Computed values

Formula, Space group, Functional, Remark, Result
orthorhombic SrPtAl2, "Cmcm, #63", DFT-r2SCAN, -, real part of the dielectric function at 633 nm -5.4; imaginary part of the dielectric constant at a wavelength of 633 nm 11
hexagonal YNi3Ag2, "P6/mmm, #191", DFT-r2SCAN, without LO-TO splitting, highest Γ-point phonon frequency 273 cm-1